{"compound": "ZrSnPtS4Se2", "space_group": "Cm", "method": "LDA", "remark": "doubtful: it includes the strain energy of another functional's geometry", "heat of formation [eV atom⁻¹]": -0.8}